Computed values

O8 P2 Pu1 Sr1 (space group C2/m)
functional: r2SCAN shifted to the HSE06 gap
refractive index extrapolated to infinite wavelength: 1.73
ε∞: 3.01
refractive index at 589 nm: 1.76
optical anisotropy Δn in the long-wavelength limit: 0.058
Δn(589 nm): 0.060
Abbe number Vd: 32

Hf3 Rh3 Ti2 (space group P6₃/mcm)
functional: r²SCAN
D(EF): 0.86 per eV per atom

O1 P1 Y1 Zn1 (space group P4/nmm)
functional: HSE
V/N: 16.4 Å³/atom

Al1 Ca2 Pt2 Sn3 (space group Cm)
functional: r²SCAN
bare Drude plasma energy: 3.94 eV
minimum principal-axis bare plasma energy ħω_p,min: 3.52 eV
energy of the lowest-lying plasmon: 13.94 eV
opaque-surface solar absorptance α_sol: 45 %
VLT (10 nm film): 24 %
hyperbolic bandwidth: 0.00 eV

Pt5CdAs (space group P4/mmm)
functional: r²SCAN
interband part of Im ε(ω) at a photon energy of 0.5 eV: 37
interband part of Im ε(ω) at a photon energy of 0.75 eV: 34
interband part of Im ε(ω) at a photon energy of 1 eV: 54
interband part of Im ε(ω) at a photon energy of 1.25 eV: 48
interband part of Im ε(ω) at a photon energy of 1.5 eV: 37
interband part of Im ε(ω) at a photon energy of 2 eV: 32

Ca3 Ni2 Sn4 (space group C2/m)
functional: r²SCAN
zz component of the Ni electric-field-gradient tensor in its principal axis system: 2.08 ×10²¹ V/m²
nickel electric field gradient (EFG) asymmetry parameter: 0.47
magnitude of CQ(Ni): 8.15 MHz
highest Ni NQR frequency: 4.22 MHz

Al2 Ba5 Cl1 In2 Ir1 O13 (112̄0) surface (space group P6₃/mmc), terminated by 4 O over Ba₅In₂Al₂IrO₅Cl, from the bulk band edges
functional: r²SCAN
surface ionization potential (IP): 5.41 eV

Ge2 Mn6 N1 (space group P4̄m2)
functional: r²SCAN
D(EF): 0.52 per eV per atom